First-principles data

Compound	Symmetry	Theory	G [GPa]	Young's modulus E [GPa]	Poisson's ratio	D_calc [g cm⁻³]	Hydrostatic bulk modulus [GPa]	A^U
Ba₂CaV₂Si₄O₁₄	P1	r2SCAN+U	39.0	100	0.28	3.95	74.5	1.0